Simulation summary

crystal  space group  system  functional  remark  result
PbVO(P₂O₇)  P2₁2₁2₁  -  r2SCAN+U  -  density 4.86 g/cm³; energy above competing phases 7 meV/atom
rhombohedral LaAlO3  R-3c  Sr on La's site next to a vacancy of Al  HSE06  the host may rearrange around Sr_La–v_Al(+1); a lower state of Sr_La–v_Al(+1) may be missing; the host may rearrange around v_Al(+2); a lower state of v_Al(+2) may be missing; a level of Sr_La–v_Al may be missing  binding energy (positive if they attract) (Sr_La(-1) + v_Al(+2) → Sr_La–v_Al(+1)) 1.15 eV
CrNpOSe₂  C2/m  -  r2SCAN  -  states at Fermi level with spin-orbit coupling 0.32 per eV per atom
HfGeTe₄  Cmc2₁  at 600 K  r2SCAN+rVV10  -  frequency below which heat is carried in 100 nm grains (50%) 38 cm-1; frequency below which heat is carried in 100 nm grains (90%) 81 cm-1
Ba₃In₂PuO₉  P3̄m1  -  r2SCAN  -  calculated least direct gap 0.90 eV; calculated band gap with spin-orbit coupling 0.75 eV
NaPdPS4  I4/mcm  holes  r2SCAN + SOC  The undoped crystal's own electrons and holes change the coefficient by 10 μV/K or more up to 10¹⁸ per cm³ at 900 K, and the second set's often at heavier doping and lower temperature too. Those values hang on the gap, and on giving electrons and holes the same relaxation time. r2SCAN usually makes a gap too narrow. HSE06 gives these bands a gap of 2.25 eV  Seebeck coefficient at 600 K (doping 1e+18 per cm³) 655 μV/K; Seebeck coefficient at 600 K (doping 1e+19 per cm³) 457 μV/K; Seebeck coefficient at 600 K (doping 1e+20 per cm³) 265 μV/K; Seebeck coefficient at 600 K (doping 1e+21 per cm³) 109 μV/K
VW₆O₁₂  R3̄  -  Boltzmann equation in r2SCAN  without scattering by spins  ratio of the best direction's lattice thermal conductivity to the worst's at 300 K by the Boltzmann equation in r2SCAN 1.75; lattice thermal conductivity in its worst direction at 300 K by the Boltzmann equation in r2SCAN 9.84 W/(m K); mean lattice thermal conductivity at 300 K by the Boltzmann equation in r2SCAN 12.30 W/(m K); mean lattice thermal conductivity in r2SCAN at 300 K in grains of 50 nm 3.2 W/(m K)
Fe3Rh  Pm-3m  -  LDA  not the ground state; doubtful  volume 10.6 Å³ per atom
MgFe₂Cr₃O₈  Cm  -  r2SCAN+U  -  bulk modulus 186 GPa
BaSrZr₂As₄O₁₆  C2/m  -  PBEsol  -  formation energy -2.18 eV per atom
single-layer ZrS₂ supported on Sn(101)  -  -  r2SCAN+rVV10  -  unrelaxed work of separation 0.476 J/m²; spacing 2.769 Å; work function of the contact 4.288 eV; change of vacuum level on adding the sheet 1.001 eV
Al₂Te₅  C2/m  -  r2SCAN + SOC  The undoped crystal's own electrons and holes change the coefficient by 10 μV/K or more up to 10¹⁸ per cm³ at 900 K, and the second set's often at heavier doping and lower temperature too. Those values hang on the gap, and on giving electrons and holes the same relaxation time. r2SCAN usually makes a gap too narrow. HSE06 gives these bands a gap of 1.38 eV  undoped conductivity over relaxation time (best conducting, 600 K) 0.00019 ×10¹⁸ per Ω m s; undoped conductivity over relaxation time (best conducting, 900 K) 0.015 ×10¹⁸ per Ω m s; undoped conductivity over relaxation time (second, 600 K) 7.6e-05 ×10¹⁸ per Ω m s; undoped conductivity over relaxation time (second, 900 K) 0.0057 ×10¹⁸ per Ω m s; undoped conductivity over relaxation time (third, 600 K) 4.7e-05 ×10¹⁸ per Ω m s; undoped conductivity over relaxation time (third, 900 K) 0.0032 ×10¹⁸ per Ω m s